compound & symmetry & system & functional & remark & min(E$_{T}$ − E$_{V}$, E$_{C}$ − E$_{T}$) for the deepest defect level in HSE06 [eV] & HSE06 dopant donor ionization energy E$_{C}$ − E$_{D}$ [eV] \\
\hline
rock-salt CaSe & No. 225 & La-on-Ca substitution & a hydrogen-like model (on r2SCAN+rVV10's band mass) & a hydrogen-like estimate & 0.05 & 0.05 \\